formula & symmetry & method & energy above hull [meV/atom] & states at Fermi level [per eV per atom] & unenhanced Sommerfeld coefficient [mJ/(mol K²)] & density [g/cm³] \\
\hline
SmMgGa & P-62m, hexagonal & r2SCAN & 0.0 & 0.11 & 0.75 & 5.77 \\